crystal & symmetry & method & result \\
\hline
strontium silver silicide Sr$_2$AgSi & P2$_1$/m & r²SCAN & unit cell volume 241.3 Å³; number of atoms in the cell 8 \\
sodium zinc aluminum selenide NaZn$_2$AlSe$_4$ & Ama2 & GGA-PBEsol & unit cell volume (32 atoms) 779.3 Å³ \\
Mo5Ge & Cmmm & r²SCAN & unit cell volume 184.7 Å³; number of atoms in the cell 12 \\
Heusler MnCo2Sb & Fm-3m & GGA-PBEsol & unit cell volume 208.6 Å³; number of formula units Z 4; volume per atom 13.04 Å³ \\
Ta$_2$CP & P6$_3$/mmc & PET-OMAD-S (machine-learned potential) & unit cell volume 106.0 Å³; number of atoms in the cell 8 \\
Ge$_4$TeSe$_7$ & P3m1 & LDA & unit cell volume (12 atoms) 270.0 Å³; volume per atom 22.50 Å³ \\
strontium oxide SrO$_3$ & Aea2 & r²SCAN & unit cell volume (16 atoms) 228.0 Å³; volume per atom 14.25 Å³ \\
MoNbS4 & Cmmm & GGA-PBEsol & unit cell volume (Z = 2) 225.7 Å³ \\
Cs$_2$SrPb$_2$Se$_2$S$_2$ & C2/m & LDA & unit cell volume 573.3 Å³; number of atoms in the cell 18 \\
Au4InSn2Sb & I4/mmm & r²SCAN & unit cell volume 368.1 Å³; number of formula units Z 2 \\
Sr$_2$AgAl$_7$ intermetallic & P4mm & r²SCAN & unit cell volume 218.7 Å³; number of formula units Z 1; volume per atom 21.87 Å³ \\
Pd10ZnIn & C2/m & r²SCAN & unit cell volume 362.9 Å³; number of formula units Z 2 \\
CaMg$_2$Pt$_2$ intermetallic & I4/mmm & r²SCAN & unit cell volume 204.6 Å³; number of atoms in the cell 10 \\
lithium calcium borate (LiCaBO$_3$) & P-6 & r²SCAN & unit cell volume 199.1 Å³; number of formula units Z 3 \\
Rb2NaCuS2 & C2/c & r²SCAN & unit cell volume 704.2 Å³; number of formula units Z 4; volume per atom 29.34 Å³ \\
Y4O3S3 & Pm & MACE-MPA-0 (machine-learned potential) & unit cell volume 197.9 Å³; number of formula units Z 1 \\